First-principles data

| Formula | Space group | Theory | Result |
|---|---|---|---|
| Ti2Pt9Cu | P4/mmm | r2SCAN meta-GGA | nearest neighbours (Ti–Pt) 2.68 Å; nearest neighbours (Pt–Pt) 2.75 Å; nearest neighbours (Pt–Cu) 2.76 Å |
| PbCr5Se8 | C2/m | r2SCAN meta-GGA | nearest neighbours (Cr–Se) 2.48 Å; nearest neighbours (Pb–Se) 3.06 Å |